Simulation summary

| formula | space group | case | theory | result | experimental value |
|---|---|---|---|---|---|
| MAX-phase AlCCr2 | - | - | r2SCAN | density 5.27 g/cm³; cohesive energy 4.68 eV/atom; states at Fermi level 0.435 per eV per atom | density = 5.23 g/cm³ (theoretical (full) density) |
| CsMnCl4 | R-3 | - | r2SCAN+U+rVV10 | density 3.17 g/cm³; energy above competing phases 36 meV/atom | - |
| Au3Be4Cu3Ir2 | P4/mmm, No. 123 | - | r2SCAN | density 13.50 g/cm³; cohesive energy 4.57 eV/atom; states at Fermi level 0.19 per eV per atom | - |
| Ba4Fe3O10 | Cmce, No. 64 | - | r2SCAN+U | density 6.31 g/cm³; states at Fermi level 0.097 per eV per atom | - |
| AlF6LiPd | P-31c, No. 163 | - | r2SCAN | density 4.32 g/cm³; energy above competing phases -1 meV/atom; cohesive energy 4.52 eV/atom | - |
| MnPtGa4 | P42/mmc | - | r2SCAN | density 8.62 g/cm³; energy above competing phases 101 meV/atom; cohesive energy 3.68 eV/atom; states at Fermi level 0.38 per eV per atom | - |
| FeLi2NiO4 | P-1, No. 2 | - | r2SCAN | density 4.59 g/cm³; cohesive energy 4.69 eV/atom | - |
| C2Ta3 | C2/m, No. 12 | - | PBE | density 14.56 g/cm³; energy above competing phases -13 meV/atom; cohesive energy 8.67 eV/atom; states at Fermi level 0.30 per eV per atom | - |
| AlLi3Te3 | Pm, No. 6 | - | r2SCAN | density 3.81 g/cm³; energy above competing phases 42 meV/atom; cohesive energy 3.12 eV/atom | - |
| NaRbTe | P4/nmm, No. 129 | - | r2SCAN | density 3.48 g/cm³; energy above competing phases -44 meV/atom; cohesive energy 2.58 eV/atom | - |
| ZrOsSi | P-62m | no spin | r2SCAN | density 10.75 g/cm³; cohesive energy 7.06 eV/atom; states at Fermi level 0.44 per eV per atom | - |
| KTlSeO3 | P-3 | - | r2SCAN | density 5.12 g/cm³; energy above competing phases 7 meV/atom; cohesive energy 3.56 eV/atom | - |
| BrFTl2 | R-3m, No. 166 | - | r2SCAN+rVV10 | density 7.77 g/cm³; energy above competing phases 62 meV/atom; cohesive energy 3.13 eV/atom | - |
| N2SrZr | P4/nmm, No. 129 | - | r2SCAN | density 5.05 g/cm³; cohesive energy 5.83 eV/atom | - |
| Mn2PdPt2 | I4mm, No. 107 | - | PBE | density 13.64 g/cm³; energy above competing phases 15 meV/atom; cohesive energy 4.89 eV/atom; states at Fermi level 0.45 per eV per atom | - |
| As2O8Sr3 | R-3m, No. 166 | - | PBE | density 4.78 g/cm³; energy above competing phases -118 meV/atom; cohesive energy 5.02 eV/atom | - |
| KCuTe2 | I4/mmm | - | r2SCAN+rVV10 | density 5.18 g/cm³; energy above competing phases 14 meV/atom; cohesive energy 3.08 eV/atom; states at Fermi level 0.40 per eV per atom | - |
| LaAuAs2 | Pnma | - | r2SCAN | density 8.83 g/cm³; energy above competing phases 9 meV/atom; cohesive energy 4.20 eV/atom; states at Fermi level 0.12 per eV per atom | - |
| LaMg2NaPb2 | P4/nmm, No. 129 | - | r2SCAN | density 5.92 g/cm³; energy above competing phases -11 meV/atom; cohesive energy 2.80 eV/atom; states at Fermi level 0.43 per eV per atom | - |
| AuHfLiTe3 | P2_1/m, No. 11 | - | r2SCAN | density 7.55 g/cm³; cohesive energy 3.75 eV/atom | - |
| Ba2KNaO8V2 | P-3m1, No. 164 | - | r2SCAN | density 4.17 g/cm³; energy above competing phases 37 meV/atom; cohesive energy 5.54 eV/atom | - |
| CdSe | Fm-3m | - | r2SCAN | density 6.92 g/cm³; energy above competing phases 104 meV/atom; cohesive energy 2.46 eV/atom | CdSe (P63mc): cohesive energy = 2.46 eV per atom (Born-Haber cycle); CdSe (hexagonal, P63mc): density = 5684 kg/m³ (single crystal, 298 K) |
| CaHfO3 | Cmcm, No. 63 | - | r2SCAN | density 7.12 g/cm³; energy above competing phases 65 meV/atom; cohesive energy 6.98 eV/atom | - |
| Be4KLaN4 | P4/nbm, No. 125 | - | r2SCAN+rVV10 | density 3.62 g/cm³; energy above competing phases -34 meV/atom; cohesive energy 5.19 eV/atom | - |